Computed values

Task: estimate the r2SCAN+rVV10 result for the interface between Hf(0001) and SiC(11$\bar{2}$0) (4H type).
Answer: interfacial distance 1.96 angstrom